Computed values

Within rSCAN, hexagonal Cr2PAs (P-6m2, #187) (remark: another spin order may be lower) is found to have a net moment of 5.34 μB/formula unit. Within r2SCAN, orthorhombic SnAgLi2F8 (Cmmm, #65) is found to have a magnetic moment of 0.00 μB per formula unit. Within HSE06, monoclinic WMnLaKO6 (P21, #4) is found to have a total magnetic moment of 0.00 μB per formula unit. zircon-type tantalum borate was studied in HSE06, where its net magnetisation equals 0.00 μB per formula unit. ZrCrN2 (P-3m1) was studied in r2SCAN (remark: not the ground state), where its net moment equals 2.48 μB/formula unit. rhombohedral FeBr3 (iron(III) bromide) (R-3, #148) was studied in rev-vdW-DF2 (remark: other calculations of this phase find no net moment), where its total magnetic moment per formula unit equals 5.00 μB. Within r2SCAN+rVV10, triclinic RhAlBr2Cl4 (P-1, #2) is found to have a magnetic moment per formula unit of 0.00 μB. Within r2SCAN, orthorhombic RhNd2Ge6 (Amm2, #38) (remark: 4f moments left out) is found to have a total spin moment of 0.00 μB/formula unit. γ-Ni31Si12 was studied in RPBE, where its M_tot per f.u. equals 0.00 μB. Within r2SCAN+rVV10, CoWTe4 (P63/mmc) is found to have a total spin moment per formula unit of 0.00 μB. tetragonal Cu3Ti2Ca (P4/mmm, #123) was studied in LDA (remark: another spin order may be lower), where its net moment equals 0.76 μB/formula unit. Within r2SCAN, Ni5CuGaTe2 (I4mm) (remark: the magnetic order is undecided) is found to have a magnetic moment per formula unit of 0.00 μB. orthorhombic CoSr2RbO4 (Cmcm, #63) was studied in r2SCAN+U, where its magnetic moment per formula unit equals 0.00 μB. monoclinic Hf3Lu4Se12 (C2/m, #12) was studied in r2SCAN+D4, where its total spin moment per formula unit equals 0.00 μB. Ta2WAu (P42/mmc) was studied in r2SCAN, where its net magnetic moment equals 0.00 μB per formula unit. Within r2SCAN, orthorhombic NiCoSi (Pnma, #62) (remark: the magnetic order is undecided) is found to have a net magnetic moment of 0.00 μB per formula unit. Within r2SCAN, rhombohedral NiCN2 (nickel carbodiimide) (R-3m, #166) is found to have a magnetic moment of 0.00 μB per formula unit. Within WC, tetragonal NiCo5Fe4 (P4/mmm, #123) (remark: another spin order may be lower) is found to have a magnetic moment of 20.36 μB per formula unit. monoclinic BiAg3Br2Cl6 (C2/m, #12) was studied in r2SCAN+rVV10, where its net moment per formula unit equals 0.00 μB. trigonal Pb2GaPt2 (P-3m1, #164) was studied in r2SCAN, where its magnetic moment equals 0.00 μB per formula unit. CoMnVO4 (Imma) was studied in r2SCAN+U, where its magnetic moment equals 0.00 μB/formula unit. Within r2SCAN, CaNH (Pnma) is found to have a total spin moment of 0.00 μB per formula unit. tetragonal AlCuSiTe4 (I-4, #82) was studied in r2SCAN+rVV10, where its magnetic moment equals 0.00 μB per formula unit. tetragonal AuCsCl2 (P4/mmm, #123) was studied in r2SCAN+rVV10, where its total spin moment equals 0.00 μB per formula unit. tetragonal RbF3 (I4/mcm, #140) was studied in PBE0, where its total spin moment equals 0.00 μB/formula unit. trigonal HfFeCl6 (P-31c, #163) was studied in HSE06+D3, where its net moment per formula unit equals 0.00 μB. Within HSE06+D3, hexagonal TaNaTe2 (P63/mmc, #194) is found to have a total magnetic moment of 0.00 μB/formula unit. rhombohedral CuCo3WTa (R3m, #160) was studied in PBEsol, where its net magnetic moment equals 0.39 μB/formula unit. Within r2SCAN+rVV10, A-type europium(III) oxide (P-3m1, #164) is found to have a net magnetisation of 12.0 μB per formula unit. Within vdW-DF-cx, cubic IrCr3 (Pm-3n, #223) (remark: in its own antiferromagnetic order) is found to have a magnetic moment of 0.00 μB per formula unit. Within optB86b-vdW, trigonal Mg8NaCsSb2Te6 (P-3m1, #164) is found to have a magnetic moment of 0.00 μB per formula unit. tetragonal Ba5Sb2O2 (P4/mmm, #123) was studied in r2SCAN, where its total magnetic moment equals 0.00 μB per formula unit.